{"formula": "RuAsP", "sg": "Pmn21", "xc": "r²SCAN", "As quadrupolar coupling constant CQ (absolute value) [MHz]": 137, "highest As NQR frequency [MHz]": 76.5, "EFG Vzz (P) [×10²¹ V/m²]": -8.00, "P quadrupolar asymmetry parameter ηQ": 0.32}
{"formula": "triclinic Ag₂VO₂(AsO₄)", "sg": "P1̄", "xc": "r2SCAN with spin–orbit coupling", "remark": "The undoped crystal's own electrons and holes change the coefficient by 10 μV/K or more up to 10¹⁸ per cm³ at 900 K, and the second set's often at heavier doping and lower temperature too. Those values hang on the gap, and on giving electrons and holes the same relaxation time. r2SCAN usually makes a gap too narrow. HSE06 gives these bands a gap of 2.88 eV; The holes are so heavy that they may hop rather than move in bands, which the calculation assumes", "electrical conductivity per relaxation time σ/τ of the undoped material in its most conductive direction at 900 K [×10¹⁸ per Ω m s]": 0.0011, "undoped σ/τ along the second-best conducting axis at 900 K [×10¹⁸ per Ω m s]": 0.00023, "undoped electrical conductivity normalised by relaxation time τ (third principal axis, 900 K) [×10¹⁸ per Ω m s]": 0.00018}
{"formula": "KZnBe3F9", "sg": "P-6c2", "case": "(11-20) surface, ending in half a plane of Be2F4 over F, from the bulk band edges", "xc": "HSE06", "surface IP [eV]": 10.86}
{"formula": "monoclinic Li₄CrMoO₆", "sg": "C2", "xc": "r2SCAN+U", "electron effective mass mn* (density of states) [m_0]": 9.4, "effective density of states for electrons at room temperature [cm⁻³]": 7.2e+20, "separation between the lowest conduction band and the next one of the same spin [eV]": 0.07, "mh* [m_0]": 18, "m*_DOS,h [m_0]": 21, "effective density of states in the valence band at room temperature [cm⁻³]": 2.5e+21}